First-principles data

WPO5 in C2/c, no. 15 by GGA-PBEsol → electronic DOS in a window of about ±0.4 eV centered on the Fermi energy 0.410 states/eV per atom